First-principles data

Q: What does PBEsol give for In5N2PAs2 (space group R3m)?
A: The unit cell volume (hexagonal axes) is 662.5 Å³ and the number of formula units Z is 3.

Q: What does r2SCAN give for YCu2Ag2Zn2 (space group Imm2)?
A: The unit cell volume (Z = 2) is 227.9 Å³ and the volume per atom is 16.28 Å³.

Q: What does PET-OMat-S (machine-learned potential) give for LaRhSi (space group P4/nmm)?
A: The unit cell volume is 128.2 Å³ and the number of atoms in the cell is 6.

Q: What does PBEsol give for VC (space group P-6m2)?
A: The unit cell volume is 18.10 Å³ and the number of atoms in the cell is 2.

Q: What does r2SCAN give for lawrencite (FeCl2) (space group R-3m)?
A: The unit cell volume (hexagonal axes) is 201.5 Å³ and the number of formula units Z is 3.

Task: estimate the PBEsol result for cubic Li2S.
Answer: unit cell volume (12 atoms) 180.8 Å³

Q: What does PBEsol give for CoCuAl3 (space group P3m1)?
A: The unit cell volume (5 atoms) is 68.91 Å³.

Task: estimate the HSE06+D3 result for delafossite AgScO2.
Answer: unit cell volume (hexagonal axes, Z = 3) 161.2 Å³ and volume per atom 13.43 Å³